Simulation summary

[PET-OMat-S (machine-learned potential)] α-cristobalite SiO₂: cell volume = 183.3 Å³, number of atoms in the cell = 12